Calculated properties

Formula, Space group, System, Theory, Remark, Result
CuSiBO4, I-4, temperature: 300, Boltzmann equation in r2SCAN+U, -, "average lattice thermal conductivity at 300 K from the Boltzmann transport equation with r2SCAN+U 8.52 W m⁻¹ K⁻¹; lowest directional κ_L at 300 K (r²SCAN+U) 8.40 W m⁻¹ K⁻¹; κ_L,max/κ_L,min at 300 K from the r²SCAN+U phonon BTE 1.01; mean phonon Γ/ω at 300 K (r2SCAN+U BTE) 1.97 %; wave-like tunneling fraction of the lattice thermal conductivity at 300 K from the Boltzmann transport equation with r2SCAN+U 3.20 %"
HoRhGe2, Immm, -, DFT-r2SCAN, "metallic, and in good metals electrons carry most of the heat", Wiedemann–Franz electronic thermal conductivity at 300 K 20 W m⁻¹ K⁻¹; K/G 2.35; longitudinal speed of sound 4.61 km/s; shear-wave speed c_s 2.40 km/s; Debye sound velocity v_D 2.69 km/s; Θ_D 302 K; amorphous limit of the lattice thermal conductivity 0.75 W m⁻¹ K⁻¹